When AgIn3Sr2 [#8] is calculated with r²SCAN, the superconducting gap Δ is 0.037 meV, the London penetration depth λ_L is 68 nm, the superconducting coherence length is 2000 nm, the renormalized Sommerfeld coefficient γ_0(1 + λ_ep) is 11 mJ/(K² mol of formula units), the electronic density of states N(E_F) for both spin directions is 0.52 per eV per atom and the intraband plasma frequency Ω_p is 3.4 eV. When HfNb15 [#221] is calculated with PBEsol + SOC, the superconducting gap Δ is 2.9 meV, the spread in the pairing gap Δ is 16 %, the London penetration depth λ_L is 42 nm, the superconducting coherence length is 14 nm, the renormalized Sommerfeld coefficient γ_0(1 + λ_ep) is 140 mJ/(K² mol of formula units) and the electronic density of states N(E_F) for both spin directions is 1.48 per eV per atom. When Pt2Mo-type VNi2 [Immm] is calculated with r²SCAN, the superconducting gap Δ is 0.040 meV, the London penetration depth λ_L is 43 nm, the superconducting coherence length is 1500 nm, the renormalized Sommerfeld coefficient γ_0(1 + λ_ep) is 7.9 mJ/(K² mol of formula units), the electronic density of states N(E_F) for both spin directions is 0.81 per eV per atom and the intraband plasma frequency Ω_p is 5.4 eV. We ran r²SCAN on B3C2Y2 [#65] and found that its superconducting gap Δ is 0.56 meV, its spread in the pairing gap Δ is 44 %, its London penetration depth λ_L is 52 nm, its superconducting coherence length is 140 nm, its renormalized Sommerfeld coefficient γ_0(1 + λ_ep) is 7.6 mJ/(K² mol of formula units) and its electronic density of states N(E_F) for both spin directions is 0.30 per eV per atom. When SeTi3 [#63] is calculated with r²SCAN, the superconducting gap Δ is 0.14 meV, the spread in the pairing gap Δ is 69 %, the London penetration depth λ_L is 100 nm, the superconducting coherence length is 220 nm, the renormalized Sommerfeld coefficient γ_0(1 + λ_ep) is 9.4 mJ/(K² mol of formula units) and the electronic density of states N(E_F) for both spin directions is 0.69 per eV per atom.